First-principles data

HfMo2O8Zr (C222, #21) by SCAN (remark: another spin order may be lower) → net magnetic moment per f.u. 4.00 μ_B